Computed values

r²SCAN predicts that the calcium actinium antimonide CaAcSb$_{2}$ (#194) has a unit cell volume (Z = 4) of 579.4 Å³. r²SCAN predicts that CaCSbF (P21/c) has a unit cell volume of 930.2 Å³, a number of atoms in the cell of 48 and a volume per atom of 19.38 Å³. HSE06+D3 predicts that the lead magnesium iodide PbMg$_{2}$I$_{6}$ (#162) has a unit cell volume (9 atoms) of 320.1 Å³ and a volume per atom of 35.57 Å³. PET-OMAD-S (machine-learned potential) predicts that α-quartz SiO$_{2}$ has a unit cell volume of 116.0 Å³, a number of atoms in the cell of 9 and a volume per atom of 12.89 Å³. GGA-PBEsol predicts that the tungsten phosphide W$_{2}$P$_{3}$ (#12) has a unit cell volume (Z = 4) of 302.6 Å³. GGA-PBEsol predicts that the Hg-Ag compound Hg$_{4}$Ag$_{3}$ (#139) has a unit cell volume (Z = 2) of 270.5 Å³. GGA-PBEsol gives the strontium calcium selenide SrCa$_{2}$Se$_{3}$ (#164) (remark: doubtful: it relaxed to a cell whose proportions differ from the given one's by over 8%) a unit cell volume of 160.3 Å³ and a number of formula units Z of 1. PET-OMat-S (machine-learned potential) gives GaBP$_{2}$ (#115) a unit cell volume (4 atoms) of 63.67 Å³.